formula; space group; theory; remark; result
Ga3In5Ba2; No. 115; DFT (r2SCAN); -; "unit cell volume 271.7 Å³; number of formula units Z 1; volume per atom 27.17 Å³"
Al4Ni3Co2; No. 139; DFT (r2SCAN); -; "unit cell volume 210.2 Å³; number of formula units Z 2"
Pt2VGe; No. 139; PET-OMat-S (machine-learned potential); not the ground state; "unit cell volume (Z = 2) 120.3 Å³; volume per atom 15.04 Å³"
ordered CdS0.25Te0.75; No. 160; rMS-RPBEl; -; "unit cell volume (hexagonal axes, 24 atoms) 798.7 Å³; volume per atom 33.28 Å³"